Computed values

monoclinic Hf4Ti2In3 in C2/m, monoclinic by r2SCAN -> density of states at the Fermi level 0.75 per eV per atom
orthorhombic Rh2IrZn8 in Immm, orthorhombic by r2SCAN -> density of states at the Fermi level 0.24 per eV per atom
ThCr2Si2-type BaRh2As2 in I4/mmm by r2SCAN -> density of states at the Fermi level 0.65 per eV per atom
CuZn3Al12 in P4/mmm by r2SCAN -> density of states at the Fermi level 0.36 per eV per atom
Ba5YSe6 in C2/m by r²SCAN+rVV10 -> density of states at the Fermi level 0.23 per eV per atom
TiRhZn2 in F-43m by r2SCAN -> density of states at the Fermi level 0.73 per eV per atom
tetragonal MgPd14Al in P4/mmm, tetragonal by r2SCAN -> density of states at the Fermi level 1.11 per eV per atom
tetragonal Zr2FeNiIr2Al2 in P-4m2, tetragonal by r2SCAN -> density of states at the Fermi level 0.41 per eV per atom
tetragonal Nb2Mo3 in P4/mmm, tetragonal by r2SCAN -> density of states at the Fermi level 0.58 per eV per atom
tetragonal Pu2Ti2O5S2 in I4/mmm, tetragonal by r2SCAN -> density of states at the Fermi level 0.074 per eV per atom
orthorhombic YMoSi in Pnma, orthorhombic by r2SCAN -> density of states at the Fermi level 0.52 per eV per atom
monoclinic Ag3TeSe2 in P21/m, monoclinic by r²SCAN+rVV10 -> density of states at the Fermi level 0.36 per eV per atom
tetragonal FeRuS2 in P-4m2, tetragonal by r²SCAN+rVV10 -> density of states at the Fermi level 0.080 per eV per atom
tetragonal Ti2VPdN in P4/mmm, tetragonal by r2SCAN -> density of states at the Fermi level 0.34 per eV per atom
MgPd3As in C2/m by r2SCAN -> density of states at the Fermi level 0.38 per eV per atom
hexagonal ZrTiSbAs in P-6m2, hexagonal by r2SCAN -> density of states at the Fermi level 0.36 per eV per atom